First-principles data

Task: estimate the r2SCAN with HSE06 band edges result for a substitutional manganese impurity at the zinc site (MnZn) in ZnBeGe<sub>2</sub>N<sub>4</sub> (space group I-4) (assuming phase equilibrium with the bulk decomposition products).
Answer: E<sub>form</sub> at the VBM (q = -1) 4.87 eV

Task: estimate the r²SCAN result for La<sub>2</sub>RuAg (space group P2<sub>1</sub>/m).
Answer: calculated band gap E<sub>g</sub> 0.0 eV

Task: estimate the a dielectric-dependent hybrid with spin–orbit coupling result for the Bi0.5La0.5LuO3/Pb0.5Sr0.5ZrO3 heterojunction on a (001) Bi0.5La0.5LuO3 substrate (remark: this method failed a lab check: barrier for electrons).
Answer: conduction-band edge of Pb0.5Sr0.5ZrO3 above that of Bi0.5La0.5LuO3 0.665 eV

Q: What does HSE give for TiO<sub>2</sub> (space group C2/m) (temperature: 300)?
A: The HSE06 lattice thermal conductivity κ<sub>lat</sub> in the c direction at room temperature from the phonon Boltzmann equation is 6.86 W/m·K.
Measurements on TiO2 (phase not stated) find a thermal conductivity of 12.6 W/(m K) (along c, 309 K).

Task: estimate the r²SCAN result for ZnTi2Te4 (space group C2/m).
Answer: net spin moment 0.3 μB per atom

Task: estimate the r²SCAN result for MgPb4Zn2Te7 (space group Imm2).
Answer: ρ 5.689 g/cm³, average nearest-neighbor distance 2.896 Å, lattice parameter along the a axis 4.607 Å, length of lattice vector b 4.615 Å, unit-cell parameter c 51.53 Å and mean Pb-site bond distance (CN = 4) 3.130 Å

Task: estimate the MACE-MPA-0 (machine-learned potential) result for Ti<sub>2</sub>W<sub>3</sub> (space group R-3m) (remark: without LO-TO splitting).
Answer: highest-frequency Γ mode without LO–TO splitting 271 1/cm

Task: estimate the r²SCAN result for W<sub>2</sub>CrMn<sub>3</sub> (space group R-3m).
Answer: V<sub>zz</sub>(Mn) -2.28 ×10²¹ V/m², electric field gradient asymmetry η at the manganese nucleus 0.68, Mn quadrupolar coupling magnitude 18.2 MHz and highest pure quadrupole resonance frequency of manganese 5.06 MHz

Q: What does HSE give for the yttrium–lithium complex (Y<sub>Hf</sub>–Li<sub>i</sub>) in monoclinic HfO<sub>2</sub> (space group P2<sub>1</sub>/c) (remark: some electrons of Y_Hf–Li_i(-2) may be the host's own)?
A: The charge-state transition level (0/2−) referenced to the VBM is 5.61 eV and the charge-state transition level (0/2−) under the CBM is 0.08 eV.

Q: What does PBEsol+DMFT at 600 K with a fixed double counting give for MnCo<sub>2</sub>Ga<sub>4</sub> (space group R-3m) (double counting: fixed, bands: pbesol, kelvin: 600)?
A: The magnetic-ion PDOS normalized to the total DOS at the poorer DMFT gap edge (0 when the gap is absent or determined by a wide band) is 0.00 %.

Task: estimate the r²SCAN result for Ba<sub>5</sub>Bi<sub>2</sub>O<sub>10</sub> (space group Cc).
Answer: r2SCAN band gap without spin-orbit coupling 1.87 eV

Q: What does SevenNet-0 (machine-learned potential) give for MgYScAu<sub>2</sub> (space group I-4m2)?
A: The formation enthalpy is -0.6 eV atom⁻¹.

Task: estimate the r2SCAN+rVV10 result for HfZr2C2 (space group Immm).
Answer: calculated band gap E<sub>g</sub> 0.0 eV

Q: What does r2SCAN+rVV10 give for C<sub>16</sub>H<sub>10</sub>O<sub>5</sub> (space group Pc)?
A: The electron band mass is 3.40 mₑ.

Task: estimate the r²SCAN result for NpPS<sub>4</sub> (space group I4<sub>1</sub>/acd).
Answer: centroid of the Np-projected phonon DOS 78 1/cm, centroid of the P-projected phonon DOS 414 1/cm and centroid of the S-projected phonon DOS 242 1/cm

Task: estimate the r²SCAN result for V6PtAu (space group Pm-3).
Answer: density of states at the Fermi energy 0.85 per eV per atom